{"compound": "Ni-Co compound NiCo", "space_group": "Pm-3m, #221", "method": "HSE06", "volume of the conventional unit cell (Z = 1) [Å³]": 22.95}